Calculated properties

Calculations on Ta₂Nb₅Co₆ (space group R3̄m, no. 166) with r2SCAN meta-GGA yield a quadrupole coupling size (Co) of 17.3 MHz and a highest NQR line (Co) of 3.69 MHz.